Calculated properties

[r2SCAN meta-GGA] triclinic KLi₃PbO₄ (P-1): highest polar longitudinal frequency = 662 cm-1
[r2SCAN meta-GGA] ZnSiO₃ ilmenite: highest polar longitudinal frequency = 918 cm-1
[r2SCAN and HSE06] olivine-type Mn₂SiS₄ (Pnma): highest polar longitudinal frequency = 582 cm-1
[r2SCAN+U] monoclinic Ga₂TiF₈ (C2/m): highest polar longitudinal frequency = 681 cm-1
[r2SCAN meta-GGA] triclinic ZnGa₂SeS₃ (P1): highest polar longitudinal frequency = 387 cm-1
[r2SCAN+U and HSE06] spiroffite (Mn₂Te₃O₈): highest polar longitudinal frequency = 768 cm-1
[r2SCAN meta-GGA] hexagonal Sr₄Zn₃F₁₄ (P-62m) (remark: has imaginary modes): highest polar longitudinal frequency = 499 cm-1
[r2SCAN meta-GGA] rhombohedral TlBe₂(BO₃)F₂ (R32): highest polar longitudinal frequency = 1384 cm-1
[r2SCAN and HSE06] tetragonal CuMg₂F₆ (P4₂/mnm): highest polar longitudinal frequency = 620 cm-1
[r2SCAN meta-GGA] monoclinic Ag₂PdP₂O₇ (C2/c): highest polar longitudinal frequency = 1183 cm-1
[r2SCAN and HSE06] monoclinic SrPdF₅ (C2/c): highest polar longitudinal frequency = 655 cm-1
[r2SCAN and r2SCAN+rVV10] ottemannite Sn₂S₃: highest polar longitudinal frequency = 321 cm-1
[r2SCAN+U+rVV10 and HSE06] triclinic C₂H₉FeNO₇P₂ (P-1): highest polar longitudinal frequency = 3528 cm-1
[r2SCAN meta-GGA] Cu3PSe3S (Cm): highest polar longitudinal frequency = 421 cm-1
[r2SCAN and r2SCAN+rVV10] tetragonal CuBe₂GaTe₄ (I-42m): highest polar longitudinal frequency = 482 cm-1
[r2SCAN and r2SCAN+rVV10] hexagonal LiBaSb (P6₃/mmc): highest polar longitudinal frequency = 348 cm-1
[r2SCAN and HSE06] Ag2MnGeS4 (I-4): highest polar longitudinal frequency = 401 cm-1
[r2SCAN+U and HSE06] orthorhombic CrCl₂ (Pnnm): highest polar longitudinal frequency = 367 cm-1
[r2SCAN+U and HSE06] MgFeCr4O8 (Cm): highest polar longitudinal frequency = 726 cm-1
[r2SCAN meta-GGA] BaSc2S4 (Pnma): highest polar longitudinal frequency = 379 cm-1
[r2SCAN+U and HSE06] monoclinic SnMoF₆ (C2/m) (remark: has imaginary modes): highest polar longitudinal frequency = 632 cm-1
[r2SCAN and r2SCAN+rVV10] tetragonal Ba₂HfTe₂S₂ (I4/mmm): highest polar longitudinal frequency = 377 cm-1
[r2SCAN and r2SCAN+rVV10] AgIn3P2Te2 (P-4m2): highest polar longitudinal frequency = 316 cm-1
[r2SCAN meta-GGA] monoclinic WO₂(SeO₃) (Cc): highest polar longitudinal frequency = 1043 cm-1